Crystal & Space group & Theory & Remark & Result \\
\hline
tetragonal Ag(XeF2)2(PF6) & I4/mcm, no. 140 & r²SCAN with spin–orbit coupling & - & undoped Seebeck coefficient at 900 K 341 μV K⁻¹ \\
orthorhombic Ag2HgSI2 & Cmc21, no. 36 & r²SCAN with spin–orbit coupling & - & intrinsic Saa(900 K) -735 μV K⁻¹; Seebeck coefficient Sb of the undoped material at 900 K -721 μV K⁻¹; Sc (undoped, 900 K) -795 μV K⁻¹ \\
rhombohedral CdInPS & R3m, no. 160 & r²SCAN with spin–orbit coupling & - & undoped Seebeck coefficient at 600 K -644 μV K⁻¹; undoped Seebeck coefficient at 900 K -411 μV K⁻¹ \\
defect chalcopyrite CdGa2Te4 & I-4 & HSE06 with spin–orbit coupling & - & undoped Seebeck coefficient at 900 K -307 μV K⁻¹ \\
MgCuP & Pnma & r²SCAN with spin–orbit coupling & The undoped crystal's own electrons and holes change the coefficient by 10 μV/K or more up to 10¹⁸ per cm³ at 300 K, up to 10¹⁹ at 600 K and up to 10²⁰ at 900 K, and the second set's often at heavier doping and lower temperature too. Those values, of which some even have their sign reversed, hang on the gap, and on giving electrons and holes the same relaxation time. r2SCAN usually makes a gap too narrow. HSE06 gives these bands a gap of 0.50 eV & intrinsic Saa(300 K) -428 μV K⁻¹; intrinsic Saa(600 K) -262 μV K⁻¹; intrinsic Saa(900 K) -194 μV K⁻¹; Seebeck coefficient Sb of the undoped material at 300 K 297 μV K⁻¹; Seebeck coefficient Sb of the undoped material at 600 K 182 μV K⁻¹; Seebeck coefficient Sb of the undoped material at 900 K 135 μV K⁻¹ \\
monoclinic Ba2Cu2HfS5 & C2/m, no. 12 & r²SCAN with spin–orbit coupling & The undoped crystal's own electrons and holes change the coefficient by 10 μV/K or more up to 10¹⁹ per cm³ at 600 K and up to 10²⁰ at 900 K, and the second set's often at heavier doping and lower temperature too. Those values, of which some even have their sign reversed, hang on the gap, and on giving electrons and holes the same relaxation time. r2SCAN usually makes a gap too narrow. HSE06 gives these bands a gap of 1.07 eV & undoped Seebeck coefficient at 300 K -160 μV K⁻¹; undoped Seebeck coefficient at 600 K -125 μV K⁻¹; undoped Seebeck coefficient at 900 K -112 μV K⁻¹ \\
cinnabar-type HgSe & P3221 & HSE06 with spin–orbit coupling & - & intrinsic Saa(900 K) -306 μV K⁻¹; Sc (undoped, 900 K) -697 μV K⁻¹ \\
monoclinic Cu2CdGeTe3S & Cm, no. 8 & HSE06 with spin–orbit coupling & - & undoped Seebeck coefficient at 600 K -180 μV K⁻¹; undoped Seebeck coefficient at 900 K -139 μV K⁻¹ \\
Ca3Al2Ge2 & Immm & r²SCAN with spin–orbit coupling & The undoped crystal's own electrons and holes change the coefficient by 10 μV/K or more up to 10²¹ per cm³ at 300 K, up to 10²¹ at 600 K and up to 10²¹ at 900 K, and the second set's often at heavier doping and lower temperature too. Those values, of which some even have their sign reversed, hang on the overlap, and on giving electrons and holes the same relaxation time. r2SCAN can close a real gap. HSE06 gives these bands no gap & Sc (undoped, 300 K) -4 μV K⁻¹; Sc (undoped, 600 K) -12 μV K⁻¹; Sc (undoped, 900 K) -26 μV K⁻¹ \\
CsCl-type TiOs & - & r²SCAN with spin–orbit coupling & The undoped crystal's own electrons and holes change the coefficient by 10 μV/K or more up to 10²¹ per cm³ at 300 K, up to 10²¹ at 600 K and up to 10²¹ at 900 K, and the second set's often at heavier doping and lower temperature too. Those values hang on the overlap, and on giving electrons and holes the same relaxation time. HSE06 gives these bands no gap & undoped Seebeck coefficient at 300 K 3 μV K⁻¹; undoped Seebeck coefficient at 600 K 6 μV K⁻¹; undoped Seebeck coefficient at 900 K 9 μV K⁻¹ \\
orthorhombic CuAlTeSe & I212121, no. 24 & r²SCAN with spin–orbit coupling & The undoped crystal's own electrons and holes change the coefficient by 10 μV/K or more up to 10¹⁸ per cm³ at 900 K, and the second set's often at heavier doping and lower temperature too. Those values hang on the gap, and on giving electrons and holes the same relaxation time. r2SCAN usually makes a gap too narrow. HSE06 gives these bands a gap of 1.70 eV & intrinsic Saa(600 K) -621 μV K⁻¹; intrinsic Saa(900 K) -412 μV K⁻¹; Seebeck coefficient Sb of the undoped material at 600 K -594 μV K⁻¹; Seebeck coefficient Sb of the undoped material at 900 K -399 μV K⁻¹; Sc (undoped, 600 K) -600 μV K⁻¹; Sc (undoped, 900 K) -419 μV K⁻¹ \\
CuC2NH2Br & P-1 & r²SCAN with spin–orbit coupling & The undoped crystal's own electrons and holes change the coefficient by 10 μV/K or more up to 10¹⁹ per cm³ at 900 K, and the second set's often at heavier doping and lower temperature too. Those values hang on the gap, and on giving electrons and holes the same relaxation time. r2SCAN usually makes a gap too narrow. HSE06 gives these bands a gap of 2.04 eV & undoped Seebeck coefficient at 600 K -108 μV K⁻¹; undoped Seebeck coefficient at 900 K -85 μV K⁻¹ \\
monoclinic BaPd2Se4 & P21/m, no. 11 & r²SCAN with spin–orbit coupling & The undoped crystal's own electrons and holes change the coefficient by 10 μV/K or more up to 10¹⁸ per cm³ at 600 K and up to 10¹⁹ at 900 K, and the second set's often at heavier doping and lower temperature too. Those values, of which some even have their sign reversed, hang on the gap, and on giving electrons and holes the same relaxation time. r2SCAN usually makes a gap too narrow. HSE06 gives these bands a gap of 1.09 eV & undoped Seebeck coefficient along the best-conducting direction at 600 K -349 μV K⁻¹; undoped Seebeck coefficient along the best-conducting direction at 900 K -289 μV K⁻¹; thermoelectric power of the undoped crystal along its second-best conducting axis at 600 K -69 μV K⁻¹; thermoelectric power of the undoped crystal along its second-best conducting axis at 900 K -322 μV K⁻¹; intrinsic thermopower along the third most conductive direction at 600 K -417 μV K⁻¹; intrinsic thermopower along the third most conductive direction at 900 K -78 μV K⁻¹ \\
tetragonal Ba2Zn3As2O2 & I4/mmm, no. 139 & r²SCAN with spin–orbit coupling & The undoped crystal's own electrons and holes change the coefficient by 10 μV/K or more up to 10¹⁸ per cm³ at 600 K and up to 10¹⁹ at 900 K, and the second set's often at heavier doping and lower temperature too. Those values, of which some even have their sign reversed, hang on the gap, and on giving electrons and holes the same relaxation time. r2SCAN usually makes a gap too narrow. HSE06 gives these bands a gap of 0.96 eV & intrinsic Saa(300 K) -323 μV K⁻¹; intrinsic Saa(600 K) -228 μV K⁻¹; intrinsic Saa(900 K) -165 μV K⁻¹; Sc (undoped, 300 K) -552 μV K⁻¹; Sc (undoped, 600 K) -483 μV K⁻¹; Sc (undoped, 900 K) -405 μV K⁻¹ \\
Ca3AsP & P21/c & HSE06 with spin–orbit coupling & - & undoped Seebeck coefficient along the best-conducting direction at 900 K 670 μV K⁻¹; intrinsic thermopower along the third most conductive direction at 900 K -641 μV K⁻¹ \\
Bi2Ge3Se6 & R3m & r²SCAN with spin–orbit coupling & The undoped crystal's own electrons and holes change the coefficient by 10 μV/K or more up to 10²⁰ per cm³ at 300 K, up to 10²¹ at 600 K and up to 10²¹ at 900 K, and the second set's often at heavier doping and lower temperature too. Those values, of which some even have their sign reversed, hang on the overlap, and on giving electrons and holes the same relaxation time. r2SCAN can close a real gap. HSE06 gives these bands no gap & intrinsic Saa(900 K) -13 μV K⁻¹ \\